Computed values

We ran r²SCAN on Rb2AuCuS2 (C2/m) and found that its ΔE_f is -0.89 eV atom⁻¹.